DFT results

Crystal, Space group, Functional, Log moment slope with log volume, Hydrostatic bulk modulus [GPa]
La6InGa, P4/mmm, r2SCAN, 7.99, 38.8
Ba2CuO2Se, No. 123, r2SCAN, -0.81, 67.0